DFT results

triclinic Ta₄As₃P₅ (P1) by LDA => unit cell volume 192.9 Å³, number of formula units Z 1
Rb2KAlF6 (P-3m1) by PBEsol => unit cell volume (Z = 1) 205.1 Å³, volume per atom 20.51 Å³
triclinic C₃₄H₄₄ (P1̄) by r2SCAN+rVV10 (remark: doubtful: the cell isn't fully relaxed) => unit cell volume 631.5 Å³, number of atoms in the cell 78
tetragonal Mg₂Ba₂As₂O (I4/mmm) by PBEsol => unit cell volume (Z = 2) 324.6 Å³
EuNd2Ta2O9 (Cmc21) by PBE+U => unit cell volume (56 atoms) 805.3 Å³, volume per atom 14.38 Å³
cubic TiPtBa₂O₆ (Fm3̄m) by r2SCAN => unit cell volume (Z = 4) 515.6 Å³
α-Ta₂C (P3̄m1) by r2SCAN+SOC => unit cell volume (Z = 1) 41.36 Å³
AgAl3 (Pmmn) by PBEsol => unit cell volume (8 atoms) 129.4 Å³
trigonal ordered GaP₀.₅As₀.₅ (P3m1) by WC => unit cell volume (4 atoms) 87.05 Å³, volume per atom 21.76 Å³
quartz-type GaPO₄ by MACE-MPA-0+D3(BJ) (machine-learned potential) => unit cell volume (Z = 3) 234.3 Å³, volume per atom 13.02 Å³
tetragonal ScCa₂BaO₄F (I4/mcm) by r2SCAN => unit cell volume 522.8 Å³, number of formula units Z 4
orthorhombic Cs₂AgZnS₅C₅N₅ (Pmn2₁) by r2SCAN => unit cell volume 864.1 Å³, number of atoms in the cell 38, volume per atom 22.74 Å³
hexagonal Ga₃IrMg₃Ge₂ (P6̄2m) by MACE-MPA-0 (machine-learned potential) => unit cell volume 163.1 Å³, number of formula units Z 1
Ti3PdPtIn3 (P-6) by r2SCAN => unit cell volume 145.0 Å³, number of atoms in the cell 8
monoclinic GdPbLiSe₃ (C2/m) by r2SCAN+rVV10 => unit cell volume (Z = 4) 607.4 Å³
La4GeN2 (Cmcm) by r2SCAN => unit cell volume 650.2 Å³, number of formula units Z 4, volume per atom 23.22 Å³
triclinic VRhOF₄ (P1) by r2SCAN+U => unit cell volume 833.0 Å³, number of atoms in the cell 70, volume per atom 11.90 Å³
rhombohedral ordered MnSe₀.₄S₀.₆ (R3m) by r2SCAN+rVV10 => unit cell volume (hexagonal axes, 30 atoms) 670.2 Å³, volume per atom 22.34 Å³
orthorhombic RuSr₂O₂S₂ (Imm2) by PBE => unit cell volume 259.6 Å³, number of atoms in the cell 14
cubic ZnTi₃C (Pm3̄m) by PBEsol => unit cell volume 69.95 Å³, number of atoms in the cell 5
orthorhombic GeF₂ (P2₁2₁2₁) by rev-vdW-DF2 => unit cell volume (12 atoms) 188.6 Å³, volume per atom 15.72 Å³
YZnPtGe2 (F222) by r2SCAN => unit cell volume 359.5 Å³, number of formula units Z 4, volume per atom 17.97 Å³
hexagonal Al₃YGe₃ (P6₃/mmc) by r2SCAN => unit cell volume (Z = 2) 305.3 Å³, volume per atom 21.81 Å³
tetragonal Zn₂WTi₃ (P4/mmm) by r2SCAN => unit cell volume (Z = 1) 93.77 Å³